Computed values

compound; symmetry; method; result
Nb6SbTe; Pm-3; r2SCAN; electronic density of states N(E_F) with SO coupling 0.41 per eV per atom
Ga2AuZr; P4/mmm; r2SCAN; electronic density of states N(E_F) with SO coupling 0.33 per eV per atom
Al4Pt3La2Si2; Cmmm; r2SCAN; "electronic density of states N(E_F) with SO coupling 0.45 per eV per atom; atomisation energy per atom including spin-orbit effects 5.33 eV atom⁻¹"
GaIr2CaGe; P4/nmm; r2SCAN; electronic density of states N(E_F) with SO coupling 0.36 per eV per atom
ReMgYb2O6; P21/c; r2SCAN; electronic density of states N(E_F) with SO coupling 0.68 per eV per atom
La2Ir4As3P; P-4m2; r2SCAN; electronic density of states N(E_F) with SO coupling 0.45 per eV per atom
Bi4ZnLa2; P-4m2; r2SCAN+rVV10; electronic density of states N(E_F) with SO coupling 0.36 per eV per atom
SnGa3In4; Pc; r2SCAN; electronic density of states N(E_F) with SO coupling 0.42 per eV per atom
CrMo3Hf2; R-3m; r2SCAN; electronic density of states N(E_F) with SO coupling 0.57 per eV per atom
RhNbTe5; Cmcm; r2SCAN+rVV10; electronic density of states N(E_F) with SO coupling 0.39 per eV per atom
Fe5MnW2B2; P4/mbm; r2SCAN; "electronic density of states N(E_F) with SO coupling 0.65 per eV per atom; atomisation energy per atom including spin-orbit effects 5.41 eV atom⁻¹"
PtLa3; Pnma; r2SCAN; "electronic density of states N(E_F) with SO coupling 0.90 per eV per atom; atomisation energy per atom including spin-orbit effects 4.86 eV atom⁻¹"
IrRhSr2; Cm; r2SCAN+rVV10; electronic density of states N(E_F) with SO coupling 0.77 per eV per atom
CaRhPt2B; P4/mmm; r2SCAN; "electronic density of states N(E_F) with SO coupling 0.07 per eV per atom; atomisation energy per atom including spin-orbit effects 5.43 eV atom⁻¹"
Ga2RhTa; P4/mmm; r2SCAN; electronic density of states N(E_F) with SO coupling 0.32 per eV per atom
ordered Hf0.5Zr0.5Sn2; Amm2; r2SCAN; electronic density of states N(E_F) with SO coupling 0.29 per eV per atom
AuScSb2; P4/nmm; r2SCAN; electronic density of states N(E_F) with SO coupling 0.27 per eV per atom
Bi3Rh4La2Sb; P-4m2; r2SCAN; electronic density of states N(E_F) with SO coupling 0.58 per eV per atom
InPt2Pd2; C2/c; r2SCAN; electronic density of states N(E_F) with SO coupling 0.60 per eV per atom
Ag5Hf; C2/m; r2SCAN; electronic density of states N(E_F) with SO coupling 0.46 per eV per atom
Sr2InBi5; I4/mmm; r2SCAN+rVV10; electronic density of states N(E_F) with SO coupling 0.64 per eV per atom
InIr4La2As3; P-4m2; r2SCAN; electronic density of states N(E_F) with SO coupling 0.46 per eV per atom
Zr3NiPt2ZnGa2; Amm2; r2SCAN; electronic density of states N(E_F) with SO coupling 0.35 per eV per atom
Zn2Ir4TiMg; P4/mmm; r2SCAN; "electronic density of states N(E_F) with SO coupling 0.34 per eV per atom; atomisation energy per atom including spin-orbit effects 4.88 eV atom⁻¹"
Bi2Pd3Se; C2/c; r2SCAN; electronic density of states N(E_F) with SO coupling 0.36 per eV per atom
GaPt2La2; C2/c; r2SCAN; electronic density of states N(E_F) with SO coupling 0.63 per eV per atom
SrPtAl3; I4mm; r2SCAN; electronic density of states N(E_F) with SO coupling 0.40 per eV per atom
Bi3Sn2In7; P2/m; r2SCAN+rVV10; electronic density of states N(E_F) with SO coupling 0.45 per eV per atom
Ir9Sc2La; R-3m; r2SCAN; "electronic density of states N(E_F) with SO coupling 0.97 per eV per atom; atomisation energy per atom including spin-orbit effects 6.38 eV atom⁻¹"
LaRhAu; P21/c; r2SCAN; electronic density of states N(E_F) with SO coupling 0.41 per eV per atom
Ta3TiGe2C2; P3m1; r2SCAN; electronic density of states N(E_F) with SO coupling 0.43 per eV per atom
Al4PdIr2La; R-3m; r2SCAN; electronic density of states N(E_F) with SO coupling 0.35 per eV per atom